- rhombohedral BaLaScHfO6 [No. 146]: SevenNet-0 (machine-learned potential) cell volume V (hexagonal axes, Z = 3) 464.7 Å³
- tetragonal FeNi2W [No. 123]: r2SCAN cell volume (4 atoms) 46.00 Å³
- α-quartz germanium(IV) oxide: RPBE unit cell volume 133.7 Å³, number of atoms in the cell 9
- orthorhombic BaPdIn2 [No. 63]: HSE06 volume of the conventional unit cell (Z = 4) 454.2 Å³
- monoclinic CaYGaGeO6 [No. 6]: r2SCAN volume of the unit cell (20 atoms) 214.4 Å³
- B2 CuZn: PBEsol unit cell volume (2 atoms) 24.51 Å³
- hexagonal Tb3Mn8In4 [No. 186]: PBE unit-cell volume 573.0 Å³, number of atoms in the cell 30
- cubic neptunium dodecaboride (NpB12) [No. 225]: r2SCAN unit cell volume (Z = 4) 419.1 Å³
- orthorhombic ordered In0.6Ga0.4P [No. 44]: PET-MAD-S 1.6 (machine-learned potential) conventional cell volume 468.0 Å³, number of atoms in the cell 20, volume per atom 23.40 Å³
- trigonal Au2ZrP2 [No. 164]: HSE06 cell volume 91.08 Å³, number of atoms in the cell 5
- Be2HgZnS4 [P3m1]: r2SCAN cell volume (8 atoms) 146.1 Å³
- tetragonal Al2GeTe [No. 122]: r2SCAN+rVV10 cell volume V 424.0 Å³, number of atoms in the cell 16, volume per atom 26.50 Å³
- hexagonal SrLiAs [No. 187]: PET-OMat-S (machine-learned potential) unit cell volume 73.35 Å³, number of formula units Z 1, volume per atom 24.45 Å³
- Nb3As2Se5 [P42/mnm]: r2SCAN unit cell volume 1537 Å³, number of formula units Z 8, volume per atom 19.21 Å³
- rhombohedral Nb2SiSe2 [No. 166]: rev-vdW-DF2 conventional cell volume (hexagonal axes) 301.0 Å³, number of formula units Z 3, volume per atom 20.07 Å³
- tetragonal In5AlAs6 [No. 115]: r2SCAN unit-cell volume 329.5 Å³, number of formula units Z 1